Simulation summary

optB86b-vdW run on Eu3S4 (europium(II,III) sulfide) (#220) finished: spin moment per Eu atom = 6.43 μ_B